Simulation summary

According to r2SCAN+SOC, Mo3Ti [Immm] has a cell volume V (8 atoms) of 124.4 Å³.
At the DFT (LDA) level, NiAgAl2 [Imm2] shows a cell volume V of 109.3 Å³ and a number of formula units Z of 2.